DFT results

C12H20CoN2O12 (space group P-1) | r²SCAN+U+rVV10 shifted to the HSE06 gap | refractive index at long wavelengths: 1.76 | electronic permittivity: 3.09 | refractive index at 589 nm: 1.82 | birefringence at long wavelengths: 0.491 | birefringence at 589 nm: 0.594 | Abbe number: 15
Ti₄GeAsN₂ (space group P6̄m2) | r²SCAN | elastic constant (C11): 280 GPa | elastic constant (C12): 117 GPa | elastic constant (C13): 130 GPa | elastic constant (C33): 336 GPa | elastic constant (C44): 142 GPa
HgCd₄SeTe₄ (space group I4̄) | HSE | volume: 34.0 Å³/atom
Ga₄Zn₂Ba₃ (space group P6̄m2) | r²SCAN+rVV10 | largest atomic moment: 0.06 μB | magnetisation: 0.01 T | size of the spin polarisation at Fermi level: 16 % | lead of parallel spins over the best other order: 5 meV per magnetic atom
ZnMg₂O₃ (space group P3̄m1) | r²SCAN | nearest neighbours (Mg–O): 2.10 Å | nearest neighbours (Zn–O): 2.13 Å
InZr₅Sb₃ (space group P6₃/mcm) | r²SCAN | width of hyperbolic range: 0.00 eV | mean interband ε2 from 800 to 2500 nm: 43
In₂Rh₃Mn (space group P3̄m1) | r²SCAN | states at the Fermi level per eV per atom of its element (Mn 3d): 0.15 | states at the Fermi level per eV per atom of its element (Rh 4d): 0.25 | states at the Fermi level per eV per atom of its element (In 5s): 0.024 | states at the Fermi level per eV per atom of its element (In 5p): 0.11
ZnCu₂Mg₂ (space group Immm) | r²SCAN | unscreened plasma energy of free electrons: 7.73 eV | least unscreened plasma energy over polarisations: 6.11 eV | lowest plasmon: 11.88 eV | plasmonic quality −ε1/ε2 at 633 nm: 1.7 | sunlight absorbed by an opaque piece: 20 % | daylight through a 10 nm film: 32 %
titanium nitride (100) grown on barium zinc fluoride (010) | r²SCAN+rVV10 | shortest distance across: 2.22 Å | interface dipole: 0.529 eV
AlAu₂Zr₃ (space group Fd3̄m) | r²SCAN | states at the Fermi level per eV per atom of its element (Zr 4d): 1.13 | states at the Fermi level per eV per atom of its element (Au 5d): 0.15 | states at the Fermi level per eV per atom of its element (Al 3p): 0.20
Ag3Au3Zn2 (space group Cmcm) | r²SCAN | unscreened plasma energy of free electrons: 6.57 eV | least unscreened plasma energy over polarisations: 6.25 eV | plasmonic quality −ε1/ε2 at 633 nm: 2.4 | sunlight absorbed by an opaque piece: 16 % | daylight through a 10 nm film: 38 % | width of hyperbolic range: 0.00 eV
SrGeO₃ (space group P1̄), conduction-band electrons | HSE | Seebeck coefficient at 300 K (doping 1e+18 per cm³): -382 μV/K | Seebeck coefficient at 300 K (doping 1e+19 per cm³): -194 μV/K | Seebeck coefficient at 300 K (doping 1e+20 per cm³): -59 μV/K